Calculated properties

r²SCAN run on MgP2 (space group P43212, #96) finished: maximum squared thickness-shear coupling factor = 0.0 %, largest effective e31 of a substrate-clamped film = 0.01 C m⁻², largest energy harvesting figure of merit e31,f²/ε = 0 GPa
r²SCAN run on CaGa2PtZn (space group Imm2, #44) finished: g(EF) = 0.44 per eV per atom
r2SCAN with HSE06 band edges run on zinc-blende GeSi, point defect Ga_Si, in the growth that favours it most finished: defect formation energy at the valence band maximum (q = 0) = 0.51 eV, defect formation energy at the valence band maximum (q = -1) = 0.55 eV
HSE run on amorphous Ta2O5, interstitial N (remark: this method failed its lab check; a learned potential made the glass; often metastable) finished: standard deviation over sites of the -1/-2 transition level above the valence band edge = 0.14 eV